Task: estimate the DFT-r2SCAN result for PdSn2 with Pb substituted for 6 of the 16 Sn atoms.
Answer: volume change on formation from the elements -5.77 %, enthalpy of formation from the elements -0.346 eV/atom and E(compound) − E(competing phases) 0.046 eV/atom

Q: What does DFT-r2SCAN give for Cu3Sb with Pb substituted for 2 of the 6 Sb atoms?
A: The volume change on formation from the elements is -9.70 %, the enthalpy of formation from the elements is 0.129 eV/atom and the E(compound) − E(competing phases) is 0.12 eV/atom.

Q: What does DFT-r2SCAN give for Ag3In with Cu on 3 of 15 Ag sites?
A: The volume change on formation from the elements is -6.24 %, the enthalpy of formation from the elements is -0.00973 eV/atom and the E(compound) − E(competing phases) is 0.036 eV/atom.

Task: estimate the DFT-r2SCAN result for crystalline PtPb4.
Answer: volume change on formation from the elements -1.29 %, enthalpy of formation from the elements -80.5 kJ/mol, E(compound) − E(competing phases) -21.5 kJ/mol, Young's modulus 40.8 GPa, bulk elastic modulus 51 GPa and G 15 GPa